DFT results

compound & symmetry & case & theory & result \\
\hline
LuAg3Sb2S6 & R-3 & (0001) surface & r2SCAN+rVV10 & surface energy 0.44 J/m² \\
NASICON-type rubidium zirconium phosphate & - & Zr vacancy, in the growth that favours it most & r2SCAN with HSE06 band edges & formation energy with Fermi level in mid gap 5.13 eV \\
HfSnO$_{4}$ & Cmmm & Sn vacancy, in the growth that favours it most & r2SCAN with HSE06 band edges & formation energy with Fermi level at valence band top (charge +4) 5.69 eV; formation energy with Fermi level at valence band top (charge +3) 6.03 eV; formation energy with Fermi level at valence band top (charge +1) 6.91 eV; formation energy with Fermi level at valence band top (charge 0) 8.23 eV; formation energy with Fermi level at valence band top (charge -1) 9.91 eV; formation energy with Fermi level at valence band top (charge -2) 11.95 eV \\
Sr4BiO6 & R-3c & (11-20) surface, ending in half a plane of Sr2Bi2 over 2 O & DFT-r2SCAN & tensile surface stress averaged over directions 1.7 N/m \\